DFT results

1. CsVBr₆ (space group C2/m, no. 12): r2SCAN unit cell volume 577.9 Å³, number of formula units Z 2
2. VPdPt₂ (space group P4/mmm, no. 123): r2SCAN unit cell volume 58.82 Å³, number of formula units Z 1
3. MoRu (space group Cmmm, no. 65): r2SCAN unit cell volume 117.0 Å³, number of atoms in the cell 8, volume per atom 14.62 Å³
4. TiSnO₄ (space group I-4m2, no. 119): PBE unit cell volume (Z = 2) 156.9 Å³
5. NH₄AgCl₄ (space group P-4, no. 81): vdW-DF-cx unit cell volume (Z = 1) 187.0 Å³
6. Rb4Ge(P2Se6)2 (space group Pca21): AM05 (remark: it relaxed far from the starting structure) unit cell volume (Z = 4) 2738 Å³
7. NbZrTiN₃ (space group Fmm2, no. 42): PBEsol unit cell volume (24 atoms) 254.8 Å³
8. TaRhGe (space group F-43m): r2SCAN unit cell volume (Z = 4) 208.9 Å³